DFT results

[r²SCAN] NbMgSrBaO6 (F-43m, no. 216): average partial charge on barium by Bader partitioning = 1.58 e, average partial charge on strontium by Bader partitioning = 1.65 e, average partial charge on magnesium by Bader partitioning = 1.76 e, average partial charge on niobium by Bader partitioning = 2.84 e, average partial charge on oxygen by Bader partitioning = -1.30 e
[r²SCAN] Pt2RuSc3 (P4/mmm, no. 123): average partial charge on scandium by Bader partitioning = 1.61 e, average partial charge on ruthenium by Bader partitioning = -1.53 e, average partial charge on platinum by Bader partitioning = -1.65 e
[r²SCAN] AlZnCu2 (P4/mmm, no. 123): average partial charge on copper by Bader partitioning = -0.81 e, average partial charge on zinc by Bader partitioning = 0.14 e, average partial charge on aluminum by Bader partitioning = 1.48 e
[r²SCAN] Ba4VN4 (P-1): average partial charge on barium by Bader partitioning = 1.19 e, average partial charge on vanadium by Bader partitioning = 1.85 e, average partial charge on nitrogen by Bader partitioning = -1.66 e
[r²SCAN] ZnNi6Mo (P4/mmm, no. 123): average partial charge on molybdenum by Bader partitioning = 0.80 e, average partial charge on nickel by Bader partitioning = -0.19 e, average partial charge on zinc by Bader partitioning = 0.31 e
[r²SCAN] WTiCaBa3O9 (P63mc, no. 186): average partial charge on barium by Bader partitioning = 1.62 e, average partial charge on calcium by Bader partitioning = 1.58 e, average partial charge on titanium by Bader partitioning = 2.24 e, average partial charge on tungsten by Bader partitioning = 3.09 e, average partial charge on oxygen by Bader partitioning = -1.31 e
[r²SCAN] SnCu3Se2S2 (C2, no. 5): average partial charge on copper by Bader partitioning = 0.52 e, average partial charge on tin by Bader partitioning = 1.35 e, average partial charge on selenium by Bader partitioning = -0.64 e, average partial charge on sulfur by Bader partitioning = -0.82 e
[r2SCAN+rVV10] YAgKBr6 (C2, no. 5): average partial charge on potassium by Bader partitioning = 0.86 e, average partial charge on silver by Bader partitioning = 0.69 e, average partial charge on yttrium by Bader partitioning = 2.09 e, average partial charge on bromine by Bader partitioning = -0.61 e
[r2SCAN+rVV10] USr2RbS5 (Immm, no. 71): average partial charge on rubidium by Bader partitioning = 0.85 e, average partial charge on strontium by Bader partitioning = 1.56 e, average partial charge on uranium by Bader partitioning = 2.14 e, average partial charge on sulfur by Bader partitioning = -1.22 e
[r²SCAN] BiNi5Sc12 (Immm, no. 71): average partial charge on scandium by Bader partitioning = 1.13 e, average partial charge on nickel by Bader partitioning = -2.28 e, average partial charge on bismuth by Bader partitioning = -2.11 e
[r²SCAN] Pd8Te2Se (C2/m, no. 12): average partial charge on palladium by Bader partitioning = -0.06 e, average partial charge on tellurium by Bader partitioning = 0.34 e, average partial charge on selenium by Bader partitioning = -0.17 e
[r2SCAN+rVV10] ZrYSb2 (R-3m, no. 166): average partial charge on yttrium by Bader partitioning = 1.68 e, average partial charge on zirconium by Bader partitioning = 1.54 e, average partial charge on antimony by Bader partitioning = -1.61 e
[r²SCAN] IrNiCo (Imm2, no. 44): average partial charge on cobalt by Bader partitioning = 0.40 e, average partial charge on nickel by Bader partitioning = 0.15 e, average partial charge on iridium by Bader partitioning = -0.55 e
[r²SCAN] ordered Ba0.25Sr0.375Ca0.375 (Pmmm, no. 47): average partial charge on barium by Bader partitioning = 0.59 e, average partial charge on strontium by Bader partitioning = 0.46 e, average partial charge on calcium by Bader partitioning = -0.85 e
[r²SCAN] PtDyF7 (P21/c, no. 14): average partial charge on dysprosium by Bader partitioning = 2.43 e, average partial charge on platinum by Bader partitioning = 2.11 e, average partial charge on fluorine by Bader partitioning = -0.65 e
[r²SCAN] CuMg2Ca2 (Ibam, no. 72): average partial charge on calcium by Bader partitioning = 1.18 e, average partial charge on magnesium by Bader partitioning = -0.11 e, average partial charge on copper by Bader partitioning = -2.14 e